With r2SCAN with HSE06 band edges, we obtain for Li<sub>i</sub> in molybdenum trioxide in P6<sub>3</sub>/m (in equilibrium with the phases into which the crystal would decompose) (remark: further charges may be stable) a formation energy with the Fermi level at midgap of -0.09 eV.

With r2SCAN+rVV10 with HSE06 band edges, we obtain for S<sub>Te</sub> in Ga<sub>2</sub>TeS<sub>2</sub> in I4<sub>1</sub>md (in the growth that favours it most) (remark: further charges may be stable) a formation energy with the Fermi level at midgap of 0.27 eV.

Calculations on Cl<sub>S</sub> in magnesium scandium sulfide in Fd-3m (in the growth that favours it most) with r2SCAN with HSE06 band edges yield a formation energy with the Fermi level at midgap of -0.37 eV.

With r2SCAN with HSE06 band edges, we obtain for V<sub>Se</sub> in Al<sub>2</sub>GeSe in I-42d (in the growth that favours it most) (remark: further charges may be stable) a formation energy with the Fermi level at midgap of 2.45 eV.